DFT results

At the r2SCAN level, Ag2 Mn1 Pd9 (P4/mmm, tetragonal) shows an average Bader charge of Mn of 0.99 e, an average Bader charge of Pd of -0.15 e and an average Bader charge of Ag of 0.16 e.
According to r²SCAN+rVV10, Cl5 Cu1 Fr2 (I4mm, tetragonal) has an electron eff. mass (ab plane) of 5.3 m_e.
According to r²SCAN+rVV10, Ba2 Ni1 S5 Zr1 (Cmc2_1, orthorhombic) has a √⟨u_a²⟩ of Ba at 298 K of 0.087 angstrom, a root mean square displacement (RMSD) of Ba along the crystallographic b axis at 298 K of 0.113 angstrom, an rms vibrational amplitude of barium in the c direction at 298 K of 0.115 angstrom, a √⟨u_a²⟩ of Ni at 298 K of 0.099 angstrom, a root mean square displacement (RMSD) of Ni along the crystallographic b axis at 298 K of 0.110 angstrom and an rms vibrational amplitude of nickel in the c direction at 298 K of 0.132 angstrom.
At the HSE06 level, Mn4Al3Zn (I4/mmm) shows an average DOS within approximately ±0.4 eV of the Fermi level of 0.330 states/eV per atom, a spin polarization near the Fermi level of -35.38 % and a largest atomic spin magnetic moment of 4.139 μB.